- cubic inverse perovskite Ca3GeO, Ca_i migration, ion charge: 2, path: the easiest that leads in all three directions: r²SCAN on a learned potential's paths migration barrier in all three directions 0.36 eV